Simulation summary

[GGA-PBE] Na₂LiRh₃O₆ [#12]: cell volume (24 atoms) = 257.5 Å³
[GGA-PBEsol] CrNi3 [Pmmn]: cell volume = 83.58 Å³, number of atoms in the cell = 8
[PET-MAD-S 1.6+D3(BJ) (machine-learned potential)] In₄BAs₃Sb₂ [#8]: cell volume = 534.4 Å³, number of atoms in the cell = 20, volume per atom = 26.72 Å³
[r2SCAN meta-GGA] LaCoO3 [R-3c] (remark: doubtful): cell volume (hexagonal axes, Z = 6) = 342.3 Å³
[r2SCAN meta-GGA] PdPtAg₂O₄ [#10]: cell volume = 107.2 Å³, number of formula units Z = 1, volume per atom = 13.40 Å³
[PET-OMat-S (machine-learned potential)] ordered CuCl₀.₆Br₀.₄ [#71]: cell volume (20 atoms) = 355.1 Å³, volume per atom = 17.75 Å³
[MACE-MPA-0+D3(BJ) (machine-learned potential)] AgLi₃H₈N₄ [#82]: cell volume (32 atoms) = 277.8 Å³, volume per atom = 8.680 Å³
[MACE-MPA-0 (machine-learned potential)] TiV₂C₂ [#166]: cell volume (hexagonal axes, 15 atoms) = 159.9 Å³